ordered In$_{0.2}$Al$_{0.8}$P (R3m, #160); r2SCAN meta-GGA; lowest q = 0 optical phonon frequency ν$_{opt}$ (minus sign if imaginary): 55.08 1/cm
In$_{2}$N$_{4}$ScY (I4/mmm, #139), under 8 GPa pressure; DFT (PBEsol); lowest q = 0 optical phonon frequency ν$_{opt}$ (minus sign if imaginary): 110.2 1/cm
Hg2SnSiAs4 (I-4), -1% biaxial strain in the (001) plane; SG4; lowest q = 0 optical phonon frequency ν$_{opt}$ (minus sign if imaginary): 18.30 1/cm
Ag2CdSiS4 (Pmn21), -0.8% biaxial strain in the (010) plane; PET-OMAD-S+D3(BJ) (machine-learned potential); lowest q = 0 optical phonon frequency ν$_{opt}$ (minus sign if imaginary): 29.76 1/cm
ZnY3N (Pmmm); PET-OMat-S (machine-learned potential); lowest q = 0 optical phonon frequency ν$_{opt}$ (minus sign if imaginary): 68.55 1/cm
ClF$_{7}$Mg$_{4}$ (Pm, #6); r2SCAN meta-GGA; lowest q = 0 optical phonon frequency ν$_{opt}$ (minus sign if imaginary): 36.05 1/cm; one-third of the trace of the high-frequency dielectric tensor: 1.982; zero-frequency electronic refractive index (directional average): 1.408
HfTeH2 (R3m); PET-MAD-S 1.6 (machine-learned potential); lowest q = 0 optical phonon frequency ν$_{opt}$ (minus sign if imaginary): 141.0 1/cm
Au$_{2}$Ga$_{2}$ScSr (P-3m1, #164); r2SCAN meta-GGA; lowest q = 0 optical phonon frequency ν$_{opt}$ (minus sign if imaginary): 63.54 1/cm
BaRhSi3 (I4mm); HSE06 hybrid DFT; lowest q = 0 optical phonon frequency ν$_{opt}$ (minus sign if imaginary): 137.1 1/cm